compound	space group	functional	result
NbMn4Al	F-43m, no. 216	r²SCAN	mean Bader charge (Nb) 0.75 e; mean Bader charge (Mn) -0.40 e; mean Bader charge (Al) 0.83 e
Cs4NaCr3Br12	Im-3m, no. 229	r²SCAN+U+rVV10	mean Bader charge (Cs) 0.85 e; mean Bader charge (Na) 0.87 e; mean Bader charge (Cr) 1.37 e; mean Bader charge (Br) -0.70 e
Tl4SnS3	P4/ncc, no. 130	r²SCAN+rVV10	mean Bader charge (Tl) 0.51 e; mean Bader charge (Sn) 0.95 e; mean Bader charge (S) -1.00 e
TiAu6In2	C2/m, no. 12	r²SCAN	mean Bader charge (Ti) 1.58 e; mean Bader charge (Au) -0.55 e; mean Bader charge (In) 0.88 e
Ca2Rh4Sn3	Cmce, no. 64	r²SCAN	mean Bader charge (Ca) 1.38 e; mean Bader charge (Rh) -0.91 e; mean Bader charge (Sn) 0.29 e
FePdPt2O6	Cmmm, no. 65	r²SCAN+U	mean Bader charge (Fe) 1.51 e; mean Bader charge (Pd) 0.95 e; mean Bader charge (Pt) 1.60 e; mean Bader charge (O) -0.95 e
Ti3Ni2IrAl3	P-62m, no. 189	r²SCAN	mean Bader charge (Ti) 1.29 e; mean Bader charge (Ni) -2.13 e; mean Bader charge (Ir) -3.60 e; mean Bader charge (Al) 1.33 e
RbCuUTe3	Cmcm	r²SCAN+rVV10	mean Bader charge (Rb) 0.79 e; mean Bader charge (Cu) 0.16 e; mean Bader charge (U) 1.77 e; mean Bader charge (Te) -0.91 e
KReBr6	C2/c, no. 15	r²SCAN+rVV10	mean Bader charge (K) 0.85 e; mean Bader charge (Re) 1.57 e; mean Bader charge (Br) -0.40 e
Sr2CoO2Br2	I4/mmm, no. 139	r²SCAN+U+rVV10	mean Bader charge (Sr) 1.57 e; mean Bader charge (Co) 1.25 e; mean Bader charge (O) -1.41 e; mean Bader charge (Br) -0.78 e
RbNaSnO3	C2/c, no. 15	r²SCAN	mean Bader charge (Rb) 0.83 e; mean Bader charge (Na) 0.88 e; mean Bader charge (Sn) 2.38 e; mean Bader charge (O) -1.36 e
Ca2Ni4RhAs3	P-4m2, no. 115	r²SCAN	mean Bader charge (Ca) 1.40 e; mean Bader charge (Ni) -0.10 e; mean Bader charge (Rh) -0.48 e; mean Bader charge (As) -0.64 e
ScRh6Al5	Cmmm	r²SCAN	mean Bader charge (Sc) 1.57 e; mean Bader charge (Rh) -1.91 e; mean Bader charge (Al) 1.98 e
Ti4Cr2Ge5	Ibam	r²SCAN	mean Bader charge (Ti) 1.23 e; mean Bader charge (Cr) 0.53 e; mean Bader charge (Ge) -1.20 e
Mn3FePd12	P4/mmm	r²SCAN	mean Bader charge (Mn) 0.96 e; mean Bader charge (Fe) 0.85 e; mean Bader charge (Pd) -0.31 e
Ba3NbV2O9	Cm	r²SCAN+U	mean Bader charge (Ba) 1.58 e; mean Bader charge (Nb) 2.78 e; mean Bader charge (V) 2.08 e; mean Bader charge (O) -1.30 e